* CuNi4La [Cmmm]: r2SCAN+SOC spin magnetization μ₀M 0.08 T
* V4Cr3Co [Pmmm]: r2SCAN+SOC spin magnetization μ₀M 0.14 T
* Cr6V5Ti [Immm]: r2SCAN+SOC spin magnetization μ₀M 0.40 T
* VBaS3 [Cc]: r2SCAN+SOC spin magnetization μ₀M 0.10 T
* Pd6FeZr [P4/mmm]: r2SCAN+SOC spin magnetization μ₀M 0.43 T
* MnCo2Ni5 [Fmm2]: r2SCAN+SOC spin magnetization μ₀M 1.49 T
* CrMn2As4 [C2/m]: r2SCAN+SOC spin magnetization μ₀M 0.78 T
* AuPd2Fe [R3m]: r2SCAN+SOC spin magnetization μ₀M 0.72 T